We ran DFT-r2SCAN on MnFeHfN3 (I4/mmm) and found that its enthalpy of formation is -0.70 eV per atom.

In the lab, TiO2 (P42/mnm) shows a formation enthalpy of -944.75 kJ/mol (rutile, 298.15 K, oxygen combustion calorimetry). We ran DFT-r2SCAN on rutile TiO2 (P4_2/mnm) and found that its enthalpy of formation is -3.33 eV per atom.

When Nb4W2Mo3 (P-3m1) is calculated with BEEF-vdW, the enthalpy of formation is -0.09 eV per atom.

When YSc3Sb3Te (Imma) is calculated with OFR2 (remark: doubtful: it includes the strain energy of another functional's geometry), the enthalpy of formation is -1.16 eV per atom.

When Tl3In2Br6 (C2/m) is calculated with r²SCAN+rVV10, the enthalpy of formation is -0.86 eV per atom.

We ran PET-OMAD-S (machine-learned potential) on In4Pb3GeTe4 (Cm) (remark: doubtful: it includes the strain energy of another functional's geometry) and found that its enthalpy of formation is -0.08 eV per atom.

We ran DFT-r2SCAN on MnRuAs (P-62m) and found that its enthalpy of formation is -0.39 eV per atom.

When LaCdAsO (P4/nmm) is calculated with DFT-r2SCAN, the enthalpy of formation is -2.02 eV per atom.

We ran DFT-r2SCAN on Zr5Ru6In (Immm) and found that its enthalpy of formation is -0.67 eV per atom.

When Zr2TiS6 (P-31m) (ordered P-31m structure with 33% unlike-atom pairs) is calculated with vdW-DF3-opt1 (remark: doubtful: it includes the strain energy of another functional's geometry), the enthalpy of formation is -1.63 eV per atom.

When Hf5Al (P-62m) is calculated with DFT-PBEsol, the enthalpy of formation is -0.12 eV per atom.

We ran r²SCAN+rVV10 on Cs2CuCdBr5 (Cmc2_1) and found that its enthalpy of formation is -1.33 eV per atom.

We ran DFT (LDA) on PbWO3 (Pm-3m) and found that its enthalpy of formation is -1.89 eV per atom.

We ran DFT-r2SCAN on LaRhSn2 (Cmcm) and found that its enthalpy of formation is -0.84 eV per atom.

We ran DFT-r2SCAN on Ca3Pd2Sb2 (Pbcm) and found that its enthalpy of formation is -1.04 eV per atom.

We ran PET-MAD-S 1.6 (machine-learned potential) on PbLaS2F (P4/nmm) and found that its enthalpy of formation is -2.09 eV per atom.

Experimentally, MoI2 (Cmce) has a formation enthalpy of -105 kJ/mol. We ran SCAN on MoI2 (Cmce) and found that its enthalpy of formation is -0.42 eV per atom.

When HfRuRhIn (P-43m) is calculated with DFT-r2SCAN, the enthalpy of formation is -0.76 eV per atom.

We ran DFT-PBEsol on Ca3Bi3As2PSe2S (P1) and found that its enthalpy of formation is -0.91 eV per atom.

We ran DFT-r2SCAN on FrAl5S8 (C2/m) and found that its enthalpy of formation is -1.27 eV per atom.

When MnPd4Sn (C2/m) is calculated with DFT-r2SCAN, the enthalpy of formation is -0.47 eV per atom.

When Mg4NiBi2 (I4/mcm) is calculated with DFT-r2SCAN, the enthalpy of formation is -0.15 eV per atom.

We ran AM05 on Co2Ni2GeSi (P4mm) (remark: doubtful: it includes the strain energy of another functional's geometry) and found that its enthalpy of formation is -0.31 eV per atom.

When Tl2RuCl2F4 (P-1) is calculated with DFT-r2SCAN, the enthalpy of formation is -1.72 eV per atom.